DFT results

Sr3RhSn3 (C2/m); DFT-r2SCAN; enthalpy of formation -0.73 eV per atom
rubidium bismuth molybdate (P-3m1), (10-12) surface; DFT-r2SCAN; surface IP 7.30 eV
F-43m BeTe (110)/P2<sub>1</sub>/m Bi<sub>2</sub>In<sub>4</sub>S<sub>9</sub> (001); r2SCAN+rVV10; separation work 0.87 J/m^2; shortest nearest-neighbor distance across the interface 2.04 Å; interface dipole 0.20 eV
GdCuSnTe<sub>3</sub> (Cmcm), 155Gd Mössbauer spectroscopy; r2SCAN+rVV10; isomer shift δ at the Gd site referred to a source embedded in SmPd<sub>3</sub> 0.56 mm/s; quadrupole coupling eQV_zz at the Gd site -2.27 mm/s; electric field gradient (EFG) V<sub>zz</sub> at gadolinium nuclei -5.16 ×10²¹ V/m²; EFG asymmetry (Gd) 0.08
BaAg<sub>2</sub>PtAu (I4mm); rVV10; atomic volume 24.3 Å^3/atom
Mg4NiIr (P4/mmm); DFT-r2SCAN; product of resistivity and electron mean free path along the least favourable axis 17.0 ×10⁻¹⁶ Ω m²
amorphous Hf<sub>0.67</sub>Nb<sub>0.33</sub>O<sub>x</sub>; r2SCAN+rVV10 (remark: a learned potential made the glass); c<sub>v</sub> (harmonic, 100 K) 0.134 J/g·K; c<sub>v</sub> (harmonic, 150 K) 0.200 J/g·K; c<sub>v</sub> (harmonic, 200 K) 0.252 J/g·K; c<sub>v</sub> (harmonic, 250 K) 0.291 J/g·K; c<sub>v</sub> (harmonic, 300 K) 0.320 J/g·K; c<sub>v</sub> (harmonic, 400 K) 0.357 J/g·K
Mg2AgGa8 (P4/mmm); DFT-r2SCAN; lattice parameter a 4.098 Å; length of lattice vector c 11.96 Å